Calculated properties

With DFT (r2SCAN), we obtain for In<sub>4</sub>NiPt (space group No. 123) a L* value of 77, a CIELAB a* (+ red, − green) of 7, a CIELAB b* of -6 and a CIE 1976 a,b chroma of 9.
Calculations on CuGeSc (space group No. 62) with DFT (r2SCAN) yield a L* value of 77, a CIELAB a* (+ red, − green) of 0.00, a CIELAB b* of 5 and a CIE 1976 a,b chroma of 5.
Calculations on AsPt<sub>8</sub> (space group No. 139) with DFT (r2SCAN) yield a L* value of 88, a CIELAB a* (+ red, − green) of 0.00, a CIELAB b* of 2 and a CIE 1976 a,b chroma of 2.
With DFT (r2SCAN), we obtain for ScPdSi (space group Pnma) a L* value of 75, a CIELAB a* (+ red, − green) of 1, a CIELAB b* of 3 and a CIE 1976 a,b chroma of 4.
With DFT (r2SCAN), we obtain for CuInMg<sub>4</sub> (space group No. 15) a L* value of 92, a CIELAB a* (+ red, − green) of 0.00, a CIELAB b* of -1 and a CIE 1976 a,b chroma of 1.
Calculations on GeNi<sub>3</sub>S (space group No. 26) with DFT (r2SCAN) yield a L* value of 78, a CIELAB a* (+ red, − green) of -2, a CIELAB b* of 2 and a CIE 1976 a,b chroma of 2.
Calculations on La2Ga6Sn (space group P-3m1) with DFT (r2SCAN) yield a L* value of 85, a CIELAB a* (+ red, − green) of 1, a CIELAB b* of 4 and a CIE 1976 a,b chroma of 4.